r2SCAN run on rhombohedral Sr4In3 [#148] finished: permittivity at 633 nm (ε1) = -6.5, permittivity at 633 nm (ε2) = 11
r2SCAN run on orthorhombic RhPdZn6 [#69] finished: permittivity at 633 nm (ε1) = -14, permittivity at 633 nm (ε2) = 14